First-principles data

Formula, Symmetry, Theory, Result
BaKMnO6U, "P4/nmm, No. 129", HSE06, calculated band gap 3.18 eV
S2Se4Ta2Zr, "P3m1, No. 156", rev-vdW-DF2, density of states within about 0.2 eV of the Fermi level 0.660 states/eV per atom